We ran r²SCAN+DMFT at 600 K with U = 8.3 eV, J = 0.7 eV and a fixed double counting on CrSi in P213 (u: 8.3, j: 0.7, double counting: fixed, bands: r2scan, kelvin: 600) and found that its minimum of the magnetic-ion character at the VBM and at the CBM (DMFT, 0 if gapless or if the gap is set by a wide band) is 0.00 %. When HfTi7 in No. 229 (u: 4.6, double counting: fixed, bands: pbesol, kelvin: 600) is calculated with PBEsol+DMFT at 600 K with U = 4.6 eV and a fixed double counting, the minimum of the magnetic-ion character at the VBM and at the CBM (DMFT, 0 if gapless or if the gap is set by a wide band) is 0.00 %. When Fe5Ga3Ge2 in No. 63 is calculated with r²SCAN+DMFT at 600 K with a fixed double counting, the minimum of the magnetic-ion character at the VBM and at the CBM (DMFT, 0 if gapless or if the gap is set by a wide band) is 0.00 % and the mean persistent Fe moment (DMFT) is 1.13 μ_B. We ran PBEsol+DMFT at 600 K on MgMnN2 in No. 62 and found that its minimum of the magnetic-ion character at the VBM and at the CBM (DMFT, 0 if gapless or if the gap is set by a wide band) is 0.00 % and its mean persistent Mn moment (DMFT) is 2.79 μ_B. We ran PBEsol+DMFT at 600 K with U = 7.8 eV and a fixed double counting on VNi in No. 123 (u: 7.8, double counting: fixed, bands: pbesol, kelvin: 600) and found that its minimum of the magnetic-ion character at the VBM and at the CBM (DMFT, 0 if gapless or if the gap is set by a wide band) is 0.00 %. When Mo5B6 in No. 65 is calculated with r²SCAN+DMFT at 600 K with a fixed double counting, the minimum of the magnetic-ion character at the VBM and at the CBM (DMFT, 0 if gapless or if the gap is set by a wide band) is 0.00 %. When FePd2Al3 in No. 123 (double counting: fixed, bands: r2scan, kelvin: 600) is calculated with r²SCAN+DMFT at 600 K with a fixed double counting, the minimum of the magnetic-ion character at the VBM and at the CBM (DMFT, 0 if gapless or if the gap is set by a wide band) is 0.00 %. When NiSiBO4 in No. 82 (u: 6.0, double counting: following, bands: r2scan, kelvin: 600) is calculated with r²SCAN+DMFT at 600 K with U = 6 eV, the minimum of the magnetic-ion character at the VBM and at the CBM (DMFT, 0 if gapless or if the gap is set by a wide band) is 92 %. When Cu2GaS3 in No. 9 is calculated with r²SCAN+DMFT at 600 K with a fixed double counting, the minimum of the magnetic-ion character at the VBM and at the CBM (DMFT, 0 if gapless or if the gap is set by a wide band) is 0.00 %. When α-molybdenum digermanide is calculated with r²SCAN+DMFT at 600 K with a fixed double counting, the minimum of the magnetic-ion character at the VBM and at the CBM (DMFT, 0 if gapless or if the gap is set by a wide band) is 0.00 %. We ran r²SCAN+DMFT at 600 K with a fixed double counting on Mo2Mn4Al3C3 in Cmcm (double counting: fixed, bands: r2scan, kelvin: 600) and found that its minimum of the magnetic-ion character at the VBM and at the CBM (DMFT, 0 if gapless or if the gap is set by a wide band) is 0.00 %. We ran PBEsol+DMFT at 600 K with a fixed double counting on ZrCrFe in Cmcm (double counting: fixed, kelvin: 600) and found that its minimum of the magnetic-ion character at the VBM and at the CBM (DMFT, 0 if gapless or if the gap is set by a wide band) is 0.00 %.